Computed values

DFT (PBE) run on ScNiBN (P4/nmm) finished: unit-cell volume (Z = 2) = 81.68 Å³